{"formula": "Au5 Mn1", "sg": "P-62m", "xc": "vdW-DF-cx", "volume of the unit cell (6 atoms) [Å³]": 100.5}
{"formula": "Al2 La1 Ni4", "sg": "I4/mmm", "xc": "r2SCAN", "volume of the unit cell [Å³]": 201.3, "number of atoms in the cell": 14, "volume per atom [Å³]": 14.38}
{"formula": "Sc1 Y1 Zn4", "sg": "C2/m", "xc": "HSE06", "volume of the unit cell [Å³]": 223.4, "number of atoms in the cell": 12}
{"formula": "Au3 Nb1 Se3 Te1", "sg": "R3m", "xc": "PBEsol", "volume of the unit cell (hexagonal axes, 24 atoms) [Å³]": 659.7}
{"formula": "Bi1 Br1 Mg1 O2", "sg": "Amm2", "xc": "r²SCAN+rVV10", "volume of the unit cell [Å³]": 180.6, "number of atoms in the cell": 10}
{"formula": "CdS", "sg": "P63mc", "xc": "PBE+D3", "volume of the unit cell (Z = 4) [Å³]": 202.6}
{"formula": "Ag6Mn5PoF36", "sg": "P1", "xc": "r²SCAN+U", "volume of the unit cell (48 atoms) [Å³]": 631.2}
{"formula": "SiO2 (silicon dioxide)", "sg": "Pna2_1", "xc": "PBE", "volume of the unit cell [Å³]": 186.7, "number of formula units Z": 4}
{"formula": "C3 Ge1 Si4", "sg": "P3m1", "xc": "r2SCAN", "volume of the unit cell (8 atoms) [Å³]": 107.0, "volume per atom [Å³]": 13.38}
{"formula": "ordered In0.8Al0.2P0.2As0.8", "sg": "R3m", "xc": "PBE", "volume of the unit cell (hexagonal axes, 30 atoms) [Å³]": 830.9}
{"formula": "H3 I1 Si1", "sg": "Pmn2_1", "xc": "PET-MAD-S 1.6+D3(BJ) (machine-learned potential)", "volume of the unit cell (Z = 2) [Å³]": 212.1, "volume per atom [Å³]": 21.21}
{"formula": "Bi5 Cu4 Y2", "sg": "I4/mmm", "xc": "r2SCAN", "volume of the unit cell (22 atoms) [Å³]": 514.4}
{"formula": "Au4 Hf1 Li1", "sg": "C2/m", "xc": "r2SCAN", "volume of the unit cell [Å³]": 209.0, "number of atoms in the cell": 12, "volume per atom [Å³]": 17.42}
{"formula": "Ca1 Fe1 N3", "sg": "Pmma", "xc": "r2SCAN", "volume of the unit cell [Å³]": 275.4, "number of formula units Z": 4, "volume per atom [Å³]": 13.77}
{"formula": "Fe1 Li1 O6 Si2", "sg": "I-42d", "xc": "r²SCAN+U", "volume of the unit cell (40 atoms) [Å³]": 504.4}
{"formula": "Mg2 Y1", "sg": "Fd-3m", "xc": "r2SCAN", "volume of the unit cell [Å³]": 625.2, "number of formula units Z": 8}